Calculated properties

## rhombohedral GeWF6 (R-3, rhombohedral)
hybrid DFT (HSE06) results
ε_inf: 2.78
index of refraction (n): 1.67
Δn: 0.057
R (below Eg): 0.063
electronic part of the polarisability (αel): 10.7 Å³ per formula unit

## monoclinic Sb2Ti4O11 (C2/m, monoclinic)
MACE-MPA-0 (machine-learned potential) results
wavenumber of the lowest-lying optical phonon at the Brillouin zone centre (negative if imaginary): -113.7 1/cm

## tetragonal IrFr2F6 (I4/mmm, tetragonal)
hybrid DFT (HSE06) results
largest sphere-integrated Ir moment magnitude: 0.54 μ_B

## Mg6ZrS8 (Fm-3m), at 600 K
DFT (r2SCAN) results
phononic part of the thermal conductivity: 2.0 W/(m·K)
phonon thermal conductivity of the isotopically pure crystal: 2.0 W/(m·K)
phonon thermal conductivity for a grain size of 100 nm: 1.7 W/(m·K)
lattice heat diffusivity: 0.92 mm²/s
CV/V: 2.13 MJ/(m³ K)
specific-heat-weighted anharmonic phonon linewidth in percent of frequency: 5.8

## cubic Ga2Pd (Fm-3m, cubic)
DFT (r2SCAN) results
mean atoms-in-molecules (AIM) charge on Pd: -0.96 e
mean atoms-in-molecules (AIM) charge on Ga: 0.48 e

## monoclinic ordered GeSe0.2S0.8 (C2/m, monoclinic), positive charge carriers (holes)
HSE06 + SOC results
S at carrier concentration 1e+18 cm⁻³ and T = 300 K: 220 uV/K
S at carrier concentration 1e+19 cm⁻³ and T = 300 K: 94 uV/K
S at carrier concentration 1e+20 cm⁻³ and T = 300 K: 35 uV/K

## orthorhombic antiperovskite Ca3SiO (Pnma, orthorhombic), As_i defect
the study of a defect (r2SCAN, against HSE06's band edges) results
ΔHf of the defect at EF = E_VBM + Eg/2 in its most favorable growth limit: 2.57 eV
interstitial formation energy at mid-gap (elemental reference): -0.23 eV

## rhombohedral Ge2TeI2 (R-3m, rhombohedral)
r2SCAN+rVV10 shifted to the HSE06 gap results
static refractive index n(0): 3.81
ε_inf: 14.5
index of refraction at 589 nm: 5.10
Δn (long-wavelength limit): 0.333
birefringence (λ = 589 nm): 0.743
optical absorption edge at 1 μm⁻¹ (direct transitions only): 1.65 eV